When a (010) thin film of Mn2Ir (about 7 Å thick, with Pt for the outermost Ir) is calculated with hybrid DFT (HSE06), the theoretical E_g is 0.0 eV. We ran HSE03 on Mo5Ru [#123] (on the lattice of Ta5Ru) and found that its theoretical E_g is 0.0 eV. When ε-LVOP is calculated with hybrid DFT (HSE06), the theoretical E_g is 3.2 eV. When Ga5N4Sb [#160] is calculated with MS-B86bl, the theoretical E_g is 0.0 eV. When C3H11Br3InNSi [#14] is calculated with hybrid DFT (HSE06), the theoretical E_g is 4.7 eV. When Mg2MnI6 [P-31m] is calculated with hybrid DFT (HSE06), the theoretical E_g is 3.8 eV. We ran DFT (LDA) on a (100) thin film of CaMgSb2 (about 9 Å thick ({100} on the underlying tetragonal axes)) (remark: doubtful: the gap is so narrow that the bands may be crossed or inverted) and found that its theoretical E_g is 0.1 eV. We ran DFT (r2SCAN) on Ce2ONSe [#156] and found that its theoretical E_g is 0.0 eV.